DFT results

We ran DFT (r2SCAN) on the (0 1 1) facet of lanthanum yttrium oxide (LaY15O24) (C2, #5) (2 O termination above 4 O, from the bulk band edges) and found that its surface ionization energy is 6.1 eV.
We ran r2SCAN+D3(BJ) on Al3B2P4As(0 1 0) surface (Cm, #8) (7.1 Å thick) and found that its surface ionization energy is 5.6 eV.
We ran hybrid DFT (HSE06) on silver tetrathioarsenate(1 0 0) surface (I-42m, #121) (14.1 Å thick) and found that its surface ionization energy is 6.6 eV.
When the (100) surface of CuInSiTe4 (I-4) (ending in half a plane of Te over half a plane of Te and CuInSi, from the bulk band edges) is calculated with r2SCAN+rVV10, the surface ionization energy is 5.4 eV.
We ran mTASK on an ultrathin sheet of scandium sesquiselenide (untwisted bilayer, Se over a subsurface Se site of the other layer) and found that its ionization potential is 6.9 eV.
We ran r2SCAN+rVV10 on the (100) surface of Ag3TaTe4 (P-43m) and found that its surface ionization energy is 4.5 eV.
We ran hybrid DFT (HSE06) on Ni3GeS4(1 1 1) surface (C2, #5) (S termination above 3 S, from the bulk band edges) and found that its surface ionization energy is 6.1 eV.
We ran DFT (r2SCAN) on the (2 0 -1) facet of gallium selenide (Ga2Se5) (C2/m, #12) and found that its surface ionization energy is 5.6 eV.